First-principles data

GdRuO4 (space group C2/c, monoclinic) | r2SCAN meta-GGA | conventional cell volume (Z = 4): 294.7 Å³
NiCuZn2 (space group Cmmm) | r2SCAN meta-GGA | unit cell volume: 96.00 Å³ | number of atoms in the cell: 8
RuNi (space group R-3m, rhombohedral) | DFT (PBE) | volume of the conventional unit cell (hexagonal axes): 74.96 Å³ | number of formula units Z: 3
K2SrCdSb2 (space group P-4m2, tetragonal) | MS2 | unit cell volume (Z = 1): 219.5 Å³ | volume per atom: 36.59 Å³
Ac2AsO4(N3) (space group P-1, triclinic) | r²SCAN+rVV10 | volume of the conventional unit cell: 369.6 Å³ | number of atoms in the cell: 20
NaCaAu (space group F-43m, cubic) | r2SCAN meta-GGA | unit cell volume (12 atoms): 343.7 Å³ | volume per atom: 28.64 Å³
Cs3SbF6 (space group R3, rhombohedral) | r2SCAN meta-GGA | volume of the conventional unit cell (hexagonal axes): 700.6 Å³ | number of formula units Z: 3
CrBr3 (space group R-3) | rev-vdW-DF2 | volume of the unit cell (hexagonal axes): 630.5 Å³ | number of formula units Z: 6 | volume per atom: 26.27 Å³
RbMgAuTe2 (space group I-4m2, tetragonal) | PBEsol+D3(BJ) | unit-cell volume: 283.1 Å³ | number of atoms in the cell: 10 | volume per atom: 28.31 Å³
ScCoB4 (space group Cmmm, orthorhombic) | r2SCAN meta-GGA | cell volume (Z = 4): 205.4 Å³
RhNiAgIr3 (space group Amm2, orthorhombic) | BEEF-vdW | conventional cell volume: 177.2 Å³ | number of atoms in the cell: 12
Sc4CoPd2Zn (space group R-3m, rhombohedral) | r²SCAN+rVV10 | cell volume (hexagonal axes, 24 atoms): 411.1 Å³
Al7P4Sb2As (space group P1, triclinic) | r2SCAN meta-GGA | cell volume (Z = 1): 323.1 Å³ | volume per atom: 23.08 Å³
Na2InGaTe4 (space group I-42m, tetragonal) | r2SCAN meta-GGA | volume of the conventional unit cell: 579.1 Å³ | number of formula units Z: 2
MgTe3 (space group P-421m, tetragonal) | DFT (PBE) | cell volume (Z = 2): 285.9 Å³
Au3In (space group I4/mmm, tetragonal) | DFT (PBEsol) | unit cell volume: 143.2 Å³ | number of atoms in the cell: 8
Ta6FeIr (space group Pm-3, cubic) | DFT (PBEsol) | volume of the conventional unit cell: 130.5 Å³ | number of formula units Z: 1
SnWS4 (space group R3m, rhombohedral) | DFT-LDA | unit cell volume (hexagonal axes, Z = 3): 341.9 Å³
Co4Si5 (space group P21/m) | r2SCAN meta-GGA | unit cell volume (Z = 2): 213.5 Å³
zincblende SnC (space group F-43m, cubic) | DFT (PBE) | cell volume V: 133.9 Å³ | number of atoms in the cell: 8
zincblende BP (space group F-43m, cubic) | revTPSS | volume of the unit cell: 92.88 Å³ | number of atoms in the cell: 8 | volume per atom: 11.61 Å³
B2NP (space group P3m1, trigonal) | r²SCAN+D3(BJ) | volume of the unit cell (Z = 3): 119.6 Å³
SnTiSe4 (space group P-42c, tetragonal) | SevenNet-l3i5 (machine-learned potential) | unit cell volume (12 atoms): 384.0 Å³ | volume per atom: 32.00 Å³
2H-WTe2 (space group P63/mmc) | rev-vdW-DF2 | unit-cell volume (6 atoms): 154.0 Å³